First-principles data

Formula, Symmetry, System, Theory, Result
monoclinic Sn6Te2Se3, C2, -, PET-OMAD-S (machine-learned potential), G_VRH 14.37 GPa; aggregate Young's modulus Y (VRH) 38.34 GPa; highest Γ-point phonon frequency of the simulation cell 148.0 cm^-1; νH 0.334; longitudinal acoustic velocity (polycrystalline average) 2.966 km s⁻¹; transverse elastic wave velocity in the polycrystal 1.480 km s⁻¹
Ca2P2Se6, P21/c, "(100) surface, ending in Se over Se and Ca", DFT (r2SCAN), γ_surf 0.25 J/m²